Task: estimate the r²SCAN+rVV10 with HSE06 band edges result for P-62m NaO(10-10) on Fm-3m RbBr(110).
Answer: VBO (NaO relative to RbBr) 1.40 eV and CBO (NaO relative to RbBr) 0.0163 eV

Q: What does r²SCAN give for Mg2Pd5Al (Pbam)?
A: The mean atomic volume is 14.9 Å3/atom.

Task: estimate the r²SCAN+U, scaled to measurement result for Ca4Nb2O9 (P2_1/c).
Answer: Eem(Mn²⁺) from r²SCAN+U 1.66 eV

Task: estimate the HSE06 result for Cs4TlI5 (I4).
Answer: theoretical E_gap 4.29 eV

Task: estimate the r²SCAN+rVV10 result for BiInTe (Pnma) (at 300 K).
Answer: κL along a 1.9 W m⁻¹ K⁻¹, b-direction phonon thermal conductivity kph 4.2 W m⁻¹ K⁻¹ and κ_lat (c axis) 1.1 W m⁻¹ K⁻¹

Q: What does HSE06 give for tialite (Al2TiO5) (uniaxially strained by +2.4% along [010])?
A: The theoretical E_gap is 4.76 eV.

Q: What does r²SCAN+U give for Sr2ZrVO6 (P-1)?
A: The closest V–O contact distance is 1.87 Å, the closest Zr–O contact distance is 2.07 Å and the closest Sr–O contact distance is 2.61 Å.

Task: estimate the r²SCAN result for VAl5 (P6_322).
Answer: ⟨V_Bader⟩(V) 14.0 Å³ and ⟨V_Bader⟩(Al) 15.3 Å³

Q: What does r²SCAN give for Ba2P7Cl (P21/m)?
A: The D_calc is 3.38 g/cm^3, the decomposition energy (negative if stable) is -9 meV/atom and the cohesive energy Ec is 3.89 eV per atom.

Task: estimate the r²SCAN result for CdI2-type ZrTe2.
Answer: √⟨v_F²⟩ 4.83 10⁵ m/s, plasma frequency along the a axis 2.54 eV, Drude plasma frequency for E ∥ b 2.54 eV, intraband plasma frequency for c-axis polarisation 1.42 eV and mean in-plane plasma energy ħω_p from r²SCAN 2.54 eV

Task: estimate the r²SCAN+rVV10 with HSE06 band edges result for the cubic CdS(110)/CdSnAs2(100) interface, coincidence cell 2.
Answer: VBO (CdS relative to CdSnAs2) -1.07 eV and CBO (CdS relative to CdSnAs2) 0.844 eV

Task: estimate the r²SCAN result for SrVO2(PO4) (P2_1/c).
Answer: bulk modulus 84 GPa

Q: What does r²SCAN with HSE06 band edges give for the Cl_O defect in PoO2 (Fm-3m) (in the growth limit that most favours this defect) (remark: further charges may be stable)?
A: The charge-state 0 formation energy (EF at the VB maximum) is 3.15 eV.

Q: What does r²SCAN give for LaYRuCu (F-43m)?
A: The La 5d PDOS per atom integrated over occupied states is 2.4, the centre of gravity of the occupied La 5d states with respect to the Fermi energy is -2.29 eV, the La 4f PDOS per atom integrated over occupied states is 0.2, the centre of gravity of the occupied La 4f states with respect to the Fermi energy is -1.67 eV, the Y 4d PDOS per atom integrated over occupied states is 2.0 and the centre of gravity of the occupied Y 4d states with respect to the Fermi energy is -2.09 eV.

Q: What does r²SCAN give for O 1s core-level photoemission in ZrOS (P2_13) (reference: IrO2, in space group 136)?
A: The core-level-to-VBM binding energy difference is 528.91 eV, the chemical shift of the core level is -1.09 eV, the ΔBE (initial-state contribution) is -2.15 eV and the screening contribution to ΔEB is 1.06 eV.

Task: estimate the PBEsol result for Sr2MgH6 (P-3m1) (+2% uniaxial strain along [11-20]).
Answer: mean atomic volume 11.8 Å3/atom